Computed values

Within DFT-r2SCAN, the (13-1) surface of YTiNbO6 (space group P21/c) is found to have a surface energy of 1.11 J/m2.
a (201)-oriented Sc3Zr2N4 surface (space group C2/m) was studied in DFT-r2SCAN, where its surface energy equals 1.96 J/m2.